First-principles data

GGA-PBEsol predicts that Pd2CuZn (Fm-3m) has an electrical resistivity due to phonon scattering at room temperature along the least resistive direction, with spin-orbit interaction of 2.67 micro-ohm cm, a resistivity anisotropy ρ_max/ρ_min with SOC of 1, a phonon-limited resistivity at 77 K from the Ziman formula, including spin-orbit coupling of 0.47 micro-ohm cm, a phonon-limited (1/ρ)(dρ/dT) at room temperature (with SOC) of 0.355 % per K, a Drude electron collision time at room temperature with spin-orbit effects included of 55.6 fs and an unscreened plasma energy ħω_p (PBEsol, spin-orbit interaction included) of 5.74 eV.